Calculated properties

compound, symmetry, theory, result
GaMg3, Pm-3m, DFT-PBEsol, unit cell volume 80.09 Å³; number of atoms in the cell 4; volume per atom 20.02 Å³
Hf3Co8Au, R3m, MACE-MPA-0 (machine-learned potential), conventional cell volume (hexagonal axes) 484.3 Å³; number of formula units Z 3; volume per atom 13.45 Å³
lanthanum manganese nitride (La3Mn2N6), I4/mmm, DFT-PBEsol, unit cell volume 286.2 Å³; number of formula units Z 2
scandium aluminum silicide (Sc3AlSi2), Cmcm, r2SCAN+rVV10, cell volume 454.1 Å³; number of atoms in the cell 24
thallium promethium selenide (TlPm4Se3), I4/mmm, r2SCAN+rVV10, volume of the conventional unit cell 435.0 Å³; number of formula units Z 2
CuBa2O2F2, I4/mmm, DFT-r2SCAN, cell volume (Z = 2) 223.7 Å³
Hg2AgCsSi2Te6, P2/c, r2SCAN+rVV10, unit-cell volume 872.4 Å³; number of formula units Z 2
cubic perovskite BaSiO3, Pm-3m, r2SCAN+rVV10, unit cell volume 54.05 Å³; number of formula units Z 1
Ti-Cu compound TiCu4, I4/m, EAM (force field), volume of the unit cell 129.4 Å³; number of atoms in the cell 10
lead beryllium zinc selenide (PbBe2ZnSe4), Pm, DFT-PBEsol, unit-cell volume 176.9 Å³; number of atoms in the cell 8
rubidium palladium selenide (Rb2PdSe2), Immm, DFT-r2SCAN, conventional cell volume 296.1 Å³; number of atoms in the cell 10
GeSiS4, I-4, DFT-HSE06, unit-cell volume 282.6 Å³; number of atoms in the cell 12